{"compound": "Mg4La2AuAg", "space_group": "Amm2", "system": "+3.6% biaxial strain in the (010) plane", "method": "optB88-vdW", "average DOS within approximately ±0.4 eV of the Fermi level [states/eV per atom]": 0.713}
{"compound": "monoclinic WNi5PtCu5", "space_group": "Cm, monoclinic", "method": "DFT (r2SCAN)", "average DOS within approximately ±0.4 eV of the Fermi level [states/eV per atom]": 0.577}
{"compound": "rhombohedral GePb6C6Sn", "space_group": "R3m, rhombohedral", "method": "optB88-vdW", "average DOS within approximately ±0.4 eV of the Fermi level [states/eV per atom]": 0.281}
{"compound": "cubic ScPtPdIn", "space_group": "F-43m, cubic", "system": "Tl(In) center, on 1 of 8 sublattice sites", "method": "HSEsol", "average DOS within approximately ±0.4 eV of the Fermi level [states/eV per atom]": 0.374}
{"compound": "cubic ordered Sr0.125Ca0.875", "space_group": "Fm-3m, cubic", "system": "Na(Sr) center, on 1 of 4 sublattice sites", "method": "hybrid DFT (HSE06)", "average DOS within approximately ±0.4 eV of the Fermi level [states/eV per atom]": 0.907}
{"compound": "orthorhombic YPdCdGe2", "space_group": "F222, orthorhombic", "method": "hybrid DFT (HSE06)", "average DOS within approximately ±0.4 eV of the Fermi level [states/eV per atom]": 0.192}
{"compound": "TaNb5C3Se6", "space_group": "Cm", "method": "r2SCAN+D3(BJ)", "average DOS within approximately ±0.4 eV of the Fermi level [states/eV per atom]": 0.238, "enthalpy of mixing ΔH_mix from the R-3m end members Nb2CSe2 and Ta2CSe2 [meV atom⁻¹]": -1.827}
{"compound": "Zn4Al", "space_group": "C2/m", "method": "DFT (PBEsol)", "average DOS within approximately ±0.4 eV of the Fermi level [states/eV per atom]": 0.301, "Hill-averaged shear modulus GH [GPa]": 16.53, "polycrystalline Young's modulus (Hill) [GPa]": 46.60, "polycrystalline Poisson's ratio ν (Hill average)": 0.409, "polycrystalline longitudinal elastic wave velocity vl [km s⁻¹]": 4.054, "polycrystalline transverse sound velocity [km s⁻¹]": 1.587}
{"compound": "Gd4Fe3CoSi4", "space_group": "I-42m", "method": "DFT (PBEsol)", "average DOS within approximately ±0.4 eV of the Fermi level [states/eV per atom]": 0.839, "spin polarisation of the electronic states near the Fermi level [%]": -2.85, "maximum site-projected spin moment [μB]": 6.852}
{"compound": "W2CrTe4Se2", "space_group": "P3m1", "system": "no spin", "method": "BEEF-vdW", "average DOS within approximately ±0.4 eV of the Fermi level [states/eV per atom]": 0.417}
{"compound": "hexagonal Zr5Sn3C", "space_group": "P6_3/mcm, hexagonal", "system": "V(Zr)^{0} center (8-fold site), supercell of 36 atoms", "method": "hybrid DFT (HSE06)", "remark": "doubtful: the average over energy may be far from the value at the Fermi level itself, and can even change the other way", "average DOS within approximately ±0.4 eV of the Fermi level [states/eV per atom]": 0.431}
{"compound": "trigonal Ni4Cu5Al3", "space_group": "P3m1, trigonal", "method": "hybrid DFT (HSE06)", "average DOS within approximately ±0.4 eV of the Fermi level [states/eV per atom]": 0.317}
{"compound": "tetragonal copper sulfate", "space_group": "P-42c, tetragonal", "method": "DFT (r2SCAN)", "average DOS within approximately ±0.4 eV of the Fermi level [states/eV per atom]": 0.251, "spin polarisation of the electronic states near the Fermi level [%]": -76.71, "maximum site-projected spin moment [μB]": 0.686, "experiment": "CuSO4 (Pnma): ordered moment = 0.83 μB (for Cu, 4.2 K)"}
{"compound": "SrHf2N3", "space_group": "Immm", "system": "neutral Sr vacancy, 30-atom cell", "method": "DFT (PBEsol)", "average DOS within approximately ±0.4 eV of the Fermi level [states/eV per atom]": 0.218}
{"compound": "orthorhombic TaNb2WSe8", "space_group": "Imm2, orthorhombic", "method": "GFN1-xTB (tight binding)", "average DOS within approximately ±0.4 eV of the Fermi level [states/eV per atom]": 0.773}
{"compound": "tetragonal MgZr12Al3", "space_group": "P4/mmm, tetragonal", "system": "Ni(Al) center (site 2 of 2), on 1 of 6 sublattice sites", "method": "hybrid DFT (HSE06)", "average DOS within approximately ±0.4 eV of the Fermi level [states/eV per atom]": 0.755}
{"compound": "cubic titanium carbide", "system": "Cr(Ti) center, 12.5% Cr substitution", "method": "DFT (PBEsol)", "average DOS within approximately ±0.4 eV of the Fermi level [states/eV per atom]": 0.360, "spin polarisation of the electronic states near the Fermi level [%]": 19.71, "total magnetization of the cell [μB]": 0.780, "maximum site-projected spin moment [μB]": 0.576}
{"compound": "tetragonal LaCo2SiP", "space_group": "I4mm, tetragonal", "system": "Se(P) center, on 1 of 5 sublattice sites", "method": "rMS-RPBEl", "average DOS within approximately ±0.4 eV of the Fermi level [states/eV per atom]": 0.551, "spin polarisation of the electronic states near the Fermi level [%]": 17.68, "total magnetization of the cell [μB]": 6.699, "maximum site-projected spin moment [μB]": 0.781}
{"compound": "trigonal BaMoSbO6", "space_group": "P312, trigonal", "system": "Sb(i)^{0} center, supercell of 27 atoms", "method": "SCAN+rVV10", "average DOS within approximately ±0.4 eV of the Fermi level [states/eV per atom]": 0.167}
{"compound": "cubic CuIn4AlO8", "space_group": "F-43m, cubic", "method": "DFT (PBEsol)", "average DOS within approximately ±0.4 eV of the Fermi level [states/eV per atom]": 0.425, "maximum site-projected spin moment [μB]": 0.183}
{"compound": "TaTiWMo5", "space_group": "P42/mmc", "method": "HISS", "average DOS within approximately ±0.4 eV of the Fermi level [states/eV per atom]": 0.532}
{"compound": "triclinic Ti8Ta2C5", "space_group": "P-1, triclinic", "method": "DFT (r2SCAN)", "average DOS within approximately ±0.4 eV of the Fermi level [states/eV per atom]": 0.613}
{"compound": "tetragonal Y3Pd12Ag", "space_group": "P4/mmm, tetragonal", "method": "DFT (r2SCAN)", "average DOS within approximately ±0.4 eV of the Fermi level [states/eV per atom]": 0.615}
{"compound": "tetragonal NiTeO", "space_group": "P4/nmm, tetragonal", "method": "DFT (PBEsol)", "average DOS within approximately ±0.4 eV of the Fermi level [states/eV per atom]": 0.754}